r2SCAN gives orthorhombic Na3Ti2O2(PO4)2F (Fmm2) an effective electron mass in the a direction of 2.7 m₀ and an electron effective mass along the c axis of 2.7 m₀.

r2SCAN gives tetragonal NaPb (I41/acd) an in-plane electron effective mass m*ab of 0.25 m₀ and an electron effective mass along the c axis of 0.29 m₀.

r2SCAN+U+rVV10 gives monoclinic KMoCl5 (C2/c) an electron effective mass along b of 1.3 m₀.

r2SCAN+U gives monoclinic YAcFe2O6 (Cm) a me* (⊥ bc) of 4.5 m₀ and an electron effective mass along the c axis of 22 m₀.

r2SCAN+U gives trigonal Ba3MnPu2O9 (P-3m1) an in-plane electron effective mass m*ab of 21 m₀.

r2SCAN+rVV10 predicts that monoclinic (H3O)Cl·H2O (P21/c) has an electron mass 19° off the ab-plane normal of 0.43 m₀, an electron effective mass along b of 0.44 m₀ and an electron effective mass me* at 19° from a of 0.46 m₀.

r2SCAN predicts that orthorhombic Mg2RhO2(BO3) (Pbam) has an electron effective mass along b of 0.47 m₀, an effective electron mass in the a direction of 3.4 m₀ and an electron effective mass along the c axis of 10 m₀.

r2SCAN predicts that triclinic KGdMo2O8 has a me* at 12° from [1−10] of 11 m₀, a me* at 19° from [110] of 24 m₀ and an electron m* at 8° relative to the c axis of 43 m₀.

r2SCAN+rVV10 gives monoclinic CsZn5Cl11 (C2/m) an effective electron mass at 19° to the a* axis of 0.40 m₀, an electron effective mass along b of 0.44 m₀ and an electron m* at 19° relative to the c axis of 0.48 m₀.

r2SCAN+rVV10 gives hexagonal Ba3Ca3As2P4 (P-62m) an in-plane electron effective mass m*ab of 6.6 m₀ and an electron effective mass along the c axis of 0.10 m₀.

r2SCAN+rVV10 gives triclinic C14H10N4O3 (P-1) a me* at 27° from [1−1−1] of 6.4 m₀, a me* at 19° from [101] of 8.9 m₀ and a me* at 15° from b of 16 m₀.

r2SCAN gives tetragonal Al2CO (P-4m2) an in-plane electron effective mass m*ab of 0.51 m₀ and an electron effective mass along the c axis of 0.16 m₀.

r2SCAN+rVV10 gives Cs2(SH)I (P21/m) an electron m* at 4° relative to the c axis of 0.27 m₀, an electron effective mass along b of 0.82 m₀ and an effective electron mass at 4° to the a* axis of 1.0 m₀.

r2SCAN+rVV10 predicts that orthorhombic TlH2SCl (Pmma) has an effective electron mass in the a direction of 0.28 m₀, an electron effective mass along b of 0.31 m₀ and an electron effective mass along the c axis of 0.67 m₀.

r2SCAN gives tetragonal LiCa2NS (P4/mmm) an in-plane electron effective mass m*ab of 0.49 m₀ and an electron effective mass along the c axis of 0.40 m₀.

r2SCAN+U predicts that BaCo2(PO4)2 (P-3) has an in-plane electron effective mass m*ab of 6.0 m₀.

r2SCAN+rVV10 gives NaCeAgSe3 (P21/m) an electron effective mass along b of 50 m₀.

r2SCAN predicts that AcRhH6 (R-3m) has an in-plane electron effective mass m*ab of 0.49 m₀ and an electron effective mass along the c axis of 0.60 m₀.

r2SCAN+rVV10 gives cisplatin (Pt(NH3)2Cl2) a me* at 25° from [1−10] of 1.1 m₀, a me* at 21° from [110] of 1.6 m₀ and an electron m* at 12° relative to the c axis of 8.0 m₀.

r2SCAN gives orthorhombic Ca3SnH2 (Cmcm) an electron effective mass along the c axis of 0.15 m₀, an electron effective mass along b of 0.64 m₀ and an effective electron mass in the a direction of 0.72 m₀.

r2SCAN predicts that monoclinic LaGaZrO5 (C2/c) has an electron effective mass along b of 0.55 m₀, an effective electron mass at 6° to the a* axis of 0.72 m₀ and an electron m* at 6° relative to the c axis of 0.78 m₀.

r2SCAN+U+rVV10 gives monoclinic Rb2LiVBr6 (C2/m) an electron effective mass me* at 2° from a of 46 m₀.

r2SCAN predicts that rhombohedral Mg2ScSbO6 (R3) has an in-plane electron effective mass m*ab of 0.52 m₀ and an electron effective mass along the c axis of 0.62 m₀.

r2SCAN gives Na2AcTcN4 (Pmn21) an electron effective mass along the c axis of 1.5 m₀, an effective electron mass in the a direction of 2.5 m₀ and an electron effective mass along b of 3.0 m₀.

r2SCAN+U predicts that KGe2V3O9 (P63/mmc) has an in-plane electron effective mass m*ab of 15 m₀.

r2SCAN gives monoclinic Ba2MgSi2O7 an electron effective mass along b of 0.42 m₀, an electron m* at 14° relative to the c axis of 0.49 m₀ and an effective electron mass at 14° to the a* axis of 0.52 m₀.

r2SCAN+rVV10 gives orthorhombic RbBeCl3 (Cmc21) an electron effective mass along b of 0.39 m₀, an effective electron mass in the a direction of 0.47 m₀ and an electron effective mass along the c axis of 0.51 m₀.

r2SCAN gives rhombohedral Na3In3TeS8 (R-3m) an in-plane electron effective mass m*ab of 0.40 m₀ and an electron effective mass along the c axis of 0.73 m₀.

r2SCAN predicts that trigonal SrMnPuO6 (P-31c) has an in-plane electron effective mass m*ab of 19 m₀ and an electron effective mass along the c axis of 35 m₀.

r2SCAN+rVV10 predicts that monoclinic C2H10Br2N4OS2 (P2/c) has an electron effective mass me* at 3° from a of 1.3 m₀, an electron effective mass along b of 9.1 m₀ and an electron mass 3° off the ab-plane normal of 13 m₀.

r2SCAN predicts that orthorhombic WO(P2O7) (Pnma) has an electron effective mass along b of 0.48 m₀.

r2SCAN+U+rVV10 predicts that orthorhombic K2LiMnCl5 (Cmc21) has an effective electron mass in the a direction of 17 m₀.